Simulation summary

- LiV₂O₄ spinel, kelvin: 600: PBEsol+DMFT on the frontier bands at 600 K, paramagnetic PM-phase bandgap E_g with the frontier bands treated in DMFT 0.0 eV, effective mass enhancement m*/m_b (DFT+DMFT, frontier-band model) 5.4, frontier-band DFT+DMFT Sommerfeld constant per formula unit 197.6 mJ/(mol K²), long-lived local moment along one axis from paramagnetic DMFT on the frontier bands 1.3 μ_B, instantaneous local moment √⟨m_z²⟩ from DMFT for the frontier bands 1.47 μ_B [experiment: LiV2O4 (spinel, Fd-3m): Sommerfeld coefficient 399.7 mJ/(mol K²) (approximate, low-temperature heavy-fermion state, specific heat)]